{"compound": "scandium iodide (ScI3)", "space_group": "R-3", "method": "r²SCAN+rVV10, averaged at 300 K", "mean hole mass [mₑ]": 1.14}
{"compound": "YRuSn2", "space_group": "Cmcm", "method": "DFT (PBEsol)", "volume [Å³ per atom]": 21.1}
{"compound": "zinc phosphorus trisulfide (Zn2P2S6)", "space_group": "C2/m", "method": "r²SCAN+rVV10, averaged at 300 K", "mean hole mass [mₑ]": 0.753}
{"compound": "Zn2CaAs2", "space_group": "P-3m1", "system": "at 6 GPa", "method": "DFT (PBEsol)", "lowest optical phonon at the zone centre (negative if imaginary) [cm⁻¹]": 75.69, "mean lattice thermal conductivity at 300 K [W/(m K)]": 6.595, "lattice thermal conductivity across the c axis at 300 K [W/(m K)]": 7.799, "lattice thermal conductivity along the c axis at 300 K [W/(m K)]": 4.187, "mean lattice thermal conductivity at 300 K with a single isotope of each element [W/(m K)]": 6.679}
{"compound": "BIBO (bismuth triborate)", "method": "r2SCAN meta-GGA", "density [g/cm³]": 4.93, "energy above competing phases [meV/atom]": 6, "measured": "density 4.8969 g/cm³ (single crystal)"}
{"compound": "α-diplatinum silicide", "system": "-3% biaxial strain in the (001) plane", "method": "r2SCAN meta-GGA", "lowest optical phonon at the zone centre (negative if imaginary) [cm⁻¹]": 116.8}
{"compound": "Ba2Ge", "space_group": "I4/mcm", "method": "r2SCAN meta-GGA", "energy of formation [eV per atom]": -0.45}
{"compound": "strontium borophosphate (SrBPO5)", "space_group": "P3_121", "method": "HSE06 hybrid DFT", "calculated least direct gap [eV]": 7.43}
{"compound": "SnSi5C6", "space_group": "P3m1", "system": "substitutional N impurity at the C site (site 6 of 6), 1 in 24", "method": "SCAN", "calculated gap between filled and empty levels [eV]": 0.000}
{"compound": "zinc selenite (ZnSeO3)", "space_group": "P2_1/c", "method": "DFT (PBEsol)", "net moment [μB per atom]": 0.00}
{"compound": "FeNiS4", "space_group": "P2_1/c", "method": "DFT (PBE)", "net moment [μB per atom]": 0.00}
{"compound": "Li2CeP2", "space_group": "P-3m1", "method": "r2SCAN meta-GGA", "energy of formation [eV per atom]": -1.15}